First-principles data

[DFT (PBEsol)] tetragonal magnesium selenide (MgSe) [P4_2/mnm, No. 136], +1.12% shear, axes [001] and [110]: frequency of the lowest Γ-point optical mode (negative values denote imaginary frequencies) = 22.41 cm-1, lattice thermal conductivity at 300 K, averaged over x, y and z = 6.086 W/m-K, lattice thermal conductivity κ_⊥ (normal to c) at 300 K = 5.509 W/m-K, κ_L,c(300 K) = 7.241 W/m-K, directionally averaged lattice thermal conductivity at 300 K without isotope scattering = 6.272 W/m-K
[r2SCAN meta-GGA] tetragonal LiPd5As [P4/mmm, No. 123]: frequency of the lowest Γ-point optical mode (negative values denote imaginary frequencies) = 81.76 cm-1
[PET-OMat-S (machine-learned potential)] rhombohedral PbSn [R-3m, No. 166], uniaxial [1-100] strain of -3%: frequency of the lowest Γ-point optical mode (negative values denote imaginary frequencies) = 13.57 cm-1
[r2SCAN meta-GGA] trigonal In2AlAsSb2 [P3m1, No. 156]: frequency of the lowest Γ-point optical mode (negative values denote imaginary frequencies) = 25.75 cm-1
[SevenNet-l3i5 (machine-learned potential)] monoclinic In2Ga2AsP2Sb [P2, No. 3], at a pressure of 1 GPa: frequency of the lowest Γ-point optical mode (negative values denote imaginary frequencies) = 63.30 cm-1
[r2SCAN meta-GGA] SnGe4 [R3m] (remark: metallic, and in good metals electrons carry most of the heat; the lattice part leaves out scattering by electrons, so may be too high): frequency of the lowest Γ-point optical mode (negative values denote imaginary frequencies) = 39.65 cm-1, lattice thermal conductivity at 300 K, averaged over x, y and z = 24.33 W/m-K, lattice thermal conductivity κ_⊥ (normal to c) at 300 K = 27.44 W/m-K, κ_L,c(300 K) = 18.11 W/m-K, directionally averaged lattice thermal conductivity at 300 K without isotope scattering = 26.88 W/m-K
[PET-OMat-S (machine-learned potential)] triclinic BaCuAgGeS3Se [P1, No. 1]: frequency of the lowest Γ-point optical mode (negative values denote imaginary frequencies) = 42.02 cm-1
[DFT (PBEsol)] monoclinic Hg2Zn2Se3Te [Cm, No. 8]: frequency of the lowest Γ-point optical mode (negative values denote imaginary frequencies) = 22.42 cm-1